Computed values

Formula; Space group; Case; Method; Thermoelectric power (TEP) at 300 K with doping of 1e+18 per cubic centimetre [uV/K]; Thermoelectric power (TEP) at 300 K with doping of 1e+19 per cubic centimetre [uV/K]; Thermoelectric power (TEP) at 300 K with doping of 1e+20 per cubic centimetre [uV/K]
tetragonal Zn5In2S8; I-4m2, #119; conduction electrons; HSE06 with spin–orbit coupling; -292; -120; -32